DFT results

1. YWFe₆Co₅ in No. 44: r²SCAN mean atomic volume 13 A^3/atom
2. Mg₂Ga₂S₅ in No. 12: r2SCAN+D3(BJ) electron band mass 0.24 m0